First-principles data

According to r2SCAN meta-GGA, ZnNb2B6 [P6/mmm] has a volume of the conventional unit cell (9 atoms) of 82.24 Å³.
At the MACE-MPA-0+D3(BJ) (machine-learned potential) level, orthorhombic Sc₂TaNbO₈ [Immm, No. 71] shows a unit cell volume of 288.7 Å³ and a number of atoms in the cell of 24.
At the r2SCAN meta-GGA level, tetragonal La₂Fe₂In [P4/mbm, No. 127] shows a volume of the unit cell of 240.2 Å³ and a number of formula units Z of 2.
At the PET-OMat-S (machine-learned potential) level, tetragonal LaLuAl₂O₆ [I4̄2m, No. 121] shows a unit cell volume of 211.8 Å³ and a number of formula units Z of 2.
According to PET-OMat-S (machine-learned potential), cubic Laves phase LaRh₂ has a unit cell volume of 456.2 Å³ and a number of formula units Z of 8.
According to MACE-MPA-0 (machine-learned potential), Ni3S4 [Fd-3m] has a unit-cell volume (56 atoms) of 849.8 Å³.
According to MACE-MPA-0 (machine-learned potential), monoclinic Cd₄HgS₂Te₃ [Cm, No. 8] has a unit cell volume of 645.2 Å³ and a number of formula units Z of 2.
At the DFT (PBEsol) level, MoFe [Cmmm] shows a volume of the conventional unit cell of 52.79 Å³, a number of formula units Z of 2 and a volume per atom of 13.20 Å³.
At the r2SCAN meta-GGA level, half-Heusler YNiSb shows a unit cell volume of 253.1 Å³ and a number of atoms in the cell of 12.
According to r2SCAN meta-GGA, tetragonal BaIrGe₃ [I4mm, No. 107] has a volume of the conventional unit cell (10 atoms) of 213.2 Å³ and a volume per atom of 21.32 Å³.
According to PET-OMAD-S+D3(BJ) (machine-learned potential), monoclinic C₂H₃N [P2₁/c, No. 14] has a unit cell volume of 225.1 Å³, a number of formula units Z of 4 and a volume per atom of 9.379 Å³.
According to r2SCAN+rVV10, hexagonal MgAuGa [P6̄2m, No. 189] has a cell volume (Z = 3) of 157.0 Å³.
According to DFT (PBEsol), Co4Ni [Immm] has a unit cell volume (10 atoms) of 104.1 Å³.
At the SevenNet-l3i5 (machine-learned potential) level, CaZn3O4 [P1] shows a conventional cell volume of 109.3 Å³ and a number of atoms in the cell of 8.
According to PET-OMAD-S (machine-learned potential), cubic Zr₅SnN₈ [F4̄3m, No. 216] has a cell volume of 748.2 Å³, a number of atoms in the cell of 56 and a volume per atom of 13.36 Å³.
At the r2SCAN meta-GGA level, beta-Ge₃N₄ shows a cell volume V of 173.1 Å³ and a number of formula units Z of 2.